Simulation summary

1. trigonal BaSi2 (space group P-3m1, #164), valence-band holes: r2SCAN with spin–orbit coupling (remark: The undoped crystal's own electrons and holes change the coefficient by 10 μV/K or more up to 10²¹ per cm³ at 300 K, up to 10²¹ at 600 K and up to 10²¹ at 900 K, and the second set's often at heavier doping and lower temperature too. Those values, of which some even have their sign reversed, hang on the overlap, and on giving electrons and holes the same relaxation time. r2SCAN can close a real gap. HSE06 gives these bands no gap) Seebeck coefficient at 900 K (doping 1e+18 per cm³) -7 μV/K, Seebeck coefficient at 900 K (doping 1e+19 per cm³) -7 μV/K, Seebeck coefficient at 900 K (doping 1e+20 per cm³) -6 μV/K, Seebeck coefficient at 900 K (doping 1e+21 per cm³) -3 μV/K
2. Li1 Se2 Y1 (space group R-3m, #166), electron carriers: r2SCAN with spin–orbit coupling Seebeck coefficient at 900 K (doping 1e+18 per cm³) -663 μV/K, Seebeck coefficient at 900 K (doping 1e+19 per cm³) -465 μV/K, Seebeck coefficient at 900 K (doping 1e+20 per cm³) -271 μV/K, Seebeck coefficient at 900 K (doping 1e+21 per cm³) -107 μV/K
3. Br3 Pr1 (space group P6_3/m, #176), valence-band holes: HSE Seebeck coefficient at 900 K (doping 1e+18 per cm³) 842 μV/K, Seebeck coefficient at 900 K (doping 1e+19 per cm³) 643 μV/K, Seebeck coefficient at 900 K (doping 1e+20 per cm³) 445 μV/K, Seebeck coefficient at 900 K (doping 1e+21 per cm³) 247 μV/K
4. Zr3Al4C6 (space group R-3m), electrons: HSE06 with spin–orbit coupling Seebeck coefficient at 900 K (doping 1e+18 per cm³) -1 μV/K, Seebeck coefficient at 900 K (doping 1e+19 per cm³) -1 μV/K, Seebeck coefficient at 900 K (doping 1e+21 per cm³) -4 μV/K
5. Al2O3 (space group C2/m), electrons: r2SCAN with spin–orbit coupling Seebeck coefficient at 900 K (doping 1e+18 per cm³) -518 μV/K, Seebeck coefficient at 900 K (doping 1e+19 per cm³) -321 μV/K, Seebeck coefficient at 900 K (doping 1e+20 per cm³) -140 μV/K
6. YBiO4 (space group C2/c), holes: r2SCAN with spin–orbit coupling (remark: The undoped crystal's own electrons and holes change the coefficient by 10 μV/K or more up to 10¹⁸ per cm³ at 900 K, and the second set's often at heavier doping and lower temperature too. Those values hang on the gap, and on giving electrons and holes the same relaxation time. r2SCAN usually makes a gap too narrow. HSE06 gives these bands a gap of 2.27 eV) Seebeck coefficient at 900 K (doping 1e+18 per cm³) 741 μV/K, Seebeck coefficient at 900 K (doping 1e+19 per cm³) 632 μV/K, Seebeck coefficient at 900 K (doping 1e+20 per cm³) 436 μV/K, Seebeck coefficient at 900 K (doping 1e+21 per cm³) 243 μV/K
7. In2 Te5 (space group C2/m, #12), valence-band holes: r2SCAN with spin–orbit coupling (remark: The undoped crystal's own electrons and holes change the coefficient by 10 μV/K or more up to 10¹⁹ per cm³ at 900 K, and the second set's often at heavier doping and lower temperature too. Those values hang on the gap, and on giving electrons and holes the same relaxation time. r2SCAN usually makes a gap too narrow) Seebeck coefficient at 900 K (doping 1e+18 per cm³) 206 μV/K, Seebeck coefficient at 900 K (doping 1e+19 per cm³) 494 μV/K, Seebeck coefficient at 900 K (doping 1e+20 per cm³) 313 μV/K, Seebeck coefficient at 900 K (doping 1e+21 per cm³) 139 μV/K
8. ScInF6 (space group R-3), holes: r2SCAN with spin–orbit coupling (remark: The holes are so heavy that they may hop rather than move in bands, which the calculation assumes) Seebeck coefficient at 900 K (doping 1e+18 per cm³) 926 μV/K, Seebeck coefficient at 900 K (doping 1e+19 per cm³) 728 μV/K, Seebeck coefficient at 900 K (doping 1e+20 per cm³) 529 μV/K, Seebeck coefficient at 900 K (doping 1e+21 per cm³) 331 μV/K
9. Cu4 S4 Ti1 (space group I-42m, #121), valence-band holes: HSE06 with spin–orbit coupling Seebeck coefficient at 900 K (doping 1e+18 per cm³) 811 μV/K, Seebeck coefficient at 900 K (doping 1e+19 per cm³) 613 μV/K, Seebeck coefficient at 900 K (doping 1e+20 per cm³) 415 μV/K, Seebeck coefficient at 900 K (doping 1e+21 per cm³) 223 μV/K
10. O11 Sn4 Sr4 (space group Pm, #6), valence-band holes: HSE06 with spin–orbit coupling Seebeck coefficient at 900 K (doping 1e+18 per cm³) -100 μV/K, Seebeck coefficient at 900 K (doping 1e+19 per cm³) 395 μV/K, Seebeck coefficient at 900 K (doping 1e+20 per cm³) 266 μV/K, Seebeck coefficient at 900 K (doping 1e+21 per cm³) 86 μV/K
11. Sb2 Sr1 (space group P2_1/m, #11), valence-band holes: HSE06 with spin–orbit coupling Seebeck coefficient at 900 K (doping 1e+18 per cm³) -39 μV/K, Seebeck coefficient at 900 K (doping 1e+19 per cm³) -19 μV/K, Seebeck coefficient at 900 K (doping 1e+20 per cm³) 102 μV/K, Seebeck coefficient at 900 K (doping 1e+21 per cm³) 61 μV/K
12. ordered Sn0.875Ge0.125O2 (space group Immm, #71), electron carriers: HSE06 with spin–orbit coupling Seebeck coefficient at 900 K (doping 1e+18 per cm³) -450 μV/K, Seebeck coefficient at 900 K (doping 1e+19 per cm³) -257 μV/K, Seebeck coefficient at 900 K (doping 1e+20 per cm³) -96 μV/K
13. Br6 Sr1 Th1 (space group Pmma, #51), valence-band holes: r2SCAN with spin–orbit coupling Seebeck coefficient at 900 K (doping 1e+18 per cm³) 728 μV/K, Seebeck coefficient at 900 K (doping 1e+19 per cm³) 529 μV/K, Seebeck coefficient at 900 K (doping 1e+20 per cm³) 333 μV/K, Seebeck coefficient at 900 K (doping 1e+21 per cm³) 151 μV/K
14. C7H6CuIN4 (space group C2, #5), electron carriers: r2SCAN with spin–orbit coupling (remark: The electrons are so heavy that they may hop rather than move in bands, which the calculation assumes) Seebeck coefficient at 900 K (doping 1e+18 per cm³) -785 μV/K, Seebeck coefficient at 900 K (doping 1e+19 per cm³) -594 μV/K, Seebeck coefficient at 900 K (doping 1e+20 per cm³) -395 μV/K, Seebeck coefficient at 900 K (doping 1e+21 per cm³) -190 μV/K
15. CdZnS2 (space group Pmc21), holes: r2SCAN with spin–orbit coupling Seebeck coefficient at 900 K (doping 1e+18 per cm³) 722 μV/K, Seebeck coefficient at 900 K (doping 1e+19 per cm³) 524 μV/K, Seebeck coefficient at 900 K (doping 1e+20 per cm³) 331 μV/K, Seebeck coefficient at 900 K (doping 1e+21 per cm³) 159 μV/K
16. Bi1 O3 Sb1 (space group Pnnm, #58), electron carriers: r2SCAN with spin–orbit coupling Seebeck coefficient at 900 K (doping 1e+18 per cm³) -680 μV/K, Seebeck coefficient at 900 K (doping 1e+19 per cm³) -482 μV/K, Seebeck coefficient at 900 K (doping 1e+20 per cm³) -286 μV/K, Seebeck coefficient at 900 K (doping 1e+21 per cm³) -108 μV/K
17. Cd1 In4 P4 Se1 (space group R3m, #160), valence-band holes: r2SCAN with spin–orbit coupling (remark: The undoped crystal's own electrons and holes change the coefficient by 10 μV/K or more up to 10¹⁸ per cm³ at 900 K, and the second set's often at heavier doping and lower temperature too. Those values hang on the gap, and on giving electrons and holes the same relaxation time. r2SCAN usually makes a gap too narrow. HSE06 gives these bands a gap of 1.24 eV) Seebeck coefficient at 900 K (doping 1e+18 per cm³) 589 μV/K, Seebeck coefficient at 900 K (doping 1e+19 per cm³) 454 μV/K, Seebeck coefficient at 900 K (doping 1e+20 per cm³) 265 μV/K, Seebeck coefficient at 900 K (doping 1e+21 per cm³) 110 μV/K
18. Ca4 F5 N1 (space group Immm, #71), valence-band holes: r2SCAN with spin–orbit coupling Seebeck coefficient at 900 K (doping 1e+18 per cm³) 830 μV/K, Seebeck coefficient at 900 K (doping 1e+19 per cm³) 632 μV/K, Seebeck coefficient at 900 K (doping 1e+20 per cm³) 434 μV/K, Seebeck coefficient at 900 K (doping 1e+21 per cm³) 234 μV/K
19. C2 Mg1 (space group P4_2/mnm, #136), electron carriers: HSE06 with spin–orbit coupling Seebeck coefficient at 900 K (doping 1e+18 per cm³) -545 μV/K, Seebeck coefficient at 900 K (doping 1e+19 per cm³) -348 μV/K, Seebeck coefficient at 900 K (doping 1e+20 per cm³) -164 μV/K
20. Cu1 Dy1 Sn1 (space group P6_3/mmc, #194), electron carriers: HSE Seebeck coefficient at 900 K (doping 1e+18 per cm³) -10 μV/K, Seebeck coefficient at 900 K (doping 1e+19 per cm³) -10 μV/K, Seebeck coefficient at 900 K (doping 1e+20 per cm³) -10 μV/K, Seebeck coefficient at 900 K (doping 1e+21 per cm³) -11 μV/K
21. ordered Sn0.5Ge0.5Te (space group R3m, #160), valence-band holes: HSE06 with spin–orbit coupling Seebeck coefficient at 900 K (doping 1e+18 per cm³) -91 μV/K, Seebeck coefficient at 900 K (doping 1e+19 per cm³) -70 μV/K, Seebeck coefficient at 900 K (doping 1e+20 per cm³) 84 μV/K
22. wolframite-type ScNbO4 (space group P2/c, #13), electron carriers: HSE06 with spin–orbit coupling Seebeck coefficient at 900 K (doping 1e+18 per cm³) -836 μV/K, Seebeck coefficient at 900 K (doping 1e+19 per cm³) -638 μV/K, Seebeck coefficient at 900 K (doping 1e+20 per cm³) -440 μV/K, Seebeck coefficient at 900 K (doping 1e+21 per cm³) -247 μV/K
23. Mg2HgCdS4 (space group I-42m), electrons: HSE06 with spin–orbit coupling Seebeck coefficient at 900 K (doping 1e+18 per cm³) -446 μV/K, Seebeck coefficient at 900 K (doping 1e+19 per cm³) -253 μV/K, Seebeck coefficient at 900 K (doping 1e+20 per cm³) -96 μV/K
24. In6 O12 Te1 (space group R-3, #148), valence-band holes: r2SCAN with spin–orbit coupling (remark: The holes are so heavy that they may hop rather than move in bands, which the calculation assumes) Seebeck coefficient at 900 K (doping 1e+18 per cm³) 920 μV/K, Seebeck coefficient at 900 K (doping 1e+19 per cm³) 722 μV/K, Seebeck coefficient at 900 K (doping 1e+20 per cm³) 524 μV/K, Seebeck coefficient at 900 K (doping 1e+21 per cm³) 326 μV/K
25. As2Te3O11 (space group P-1), electrons: r2SCAN with spin–orbit coupling Seebeck coefficient at 900 K (doping 1e+18 per cm³) -685 μV/K, Seebeck coefficient at 900 K (doping 1e+19 per cm³) -487 μV/K, Seebeck coefficient at 900 K (doping 1e+20 per cm³) -291 μV/K, Seebeck coefficient at 900 K (doping 1e+21 per cm³) -123 μV/K
26. HfSiTe (space group P4/nmm), electrons: r2SCAN with spin–orbit coupling (remark: The undoped crystal's own electrons and holes change the coefficient by 10 μV/K or more up to 10²¹ per cm³ at 300 K, up to 10²¹ at 600 K and up to 10²¹ at 900 K, and the second set's often at heavier doping and lower temperature too. Those values hang on the overlap, and on giving electrons and holes the same relaxation time. r2SCAN can close a real gap. HSE06 gives these bands no gap) Seebeck coefficient at 900 K (doping 1e+18 per cm³) -4 μV/K, Seebeck coefficient at 900 K (doping 1e+19 per cm³) -4 μV/K, Seebeck coefficient at 900 K (doping 1e+20 per cm³) -3 μV/K
27. niter (KNO3), valence-band holes: HSE06 with spin–orbit coupling (remark: The holes are so heavy that they may hop rather than move in bands, which the calculation assumes) Seebeck coefficient at 900 K (doping 1e+18 per cm³) 845 μV/K, Seebeck coefficient at 900 K (doping 1e+19 per cm³) 646 μV/K, Seebeck coefficient at 900 K (doping 1e+20 per cm³) 448 μV/K, Seebeck coefficient at 900 K (doping 1e+21 per cm³) 248 μV/K
28. wulfenite (PbMoO4) (space group I4_1/a, #88), valence-band holes: HSE06 with spin–orbit coupling Seebeck coefficient at 900 K (doping 1e+18 per cm³) 789 μV/K, Seebeck coefficient at 900 K (doping 1e+19 per cm³) 591 μV/K, Seebeck coefficient at 900 K (doping 1e+20 per cm³) 392 μV/K, Seebeck coefficient at 900 K (doping 1e+21 per cm³) 195 μV/K
29. TbRhSi3 (space group I4mm), holes: HSE Seebeck coefficient at 900 K (doping 1e+18 per cm³) 4 μV/K, Seebeck coefficient at 900 K (doping 1e+19 per cm³) 4 μV/K, Seebeck coefficient at 900 K (doping 1e+20 per cm³) 4 μV/K, Seebeck coefficient at 900 K (doping 1e+21 per cm³) 3 μV/K
30. B2 F8 Sr1 (space group P-3m1, #164), electron carriers: HSE06 with spin–orbit coupling Seebeck coefficient at 900 K (doping 1e+18 per cm³) -591 μV/K, Seebeck coefficient at 900 K (doping 1e+19 per cm³) -394 μV/K, Seebeck coefficient at 900 K (doping 1e+20 per cm³) -204 μV/K, Seebeck coefficient at 900 K (doping 1e+21 per cm³) -68 μV/K
31. Ag3 S3 Y1 (space group R-3, #148), electron carriers: HSE06 with spin–orbit coupling Seebeck coefficient at 900 K (doping 1e+18 per cm³) -601 μV/K, Seebeck coefficient at 900 K (doping 1e+19 per cm³) -406 μV/K, Seebeck coefficient at 900 K (doping 1e+20 per cm³) -236 μV/K, Seebeck coefficient at 900 K (doping 1e+21 per cm³) -122 μV/K
32. Ge1 N4 Sr1 Y2 (space group Cmcm, #63), valence-band holes: r2SCAN with spin–orbit coupling Seebeck coefficient at 900 K (doping 1e+18 per cm³) 776 μV/K, Seebeck coefficient at 900 K (doping 1e+19 per cm³) 580 μV/K, Seebeck coefficient at 900 K (doping 1e+20 per cm³) 382 μV/K, Seebeck coefficient at 900 K (doping 1e+21 per cm³) 188 μV/K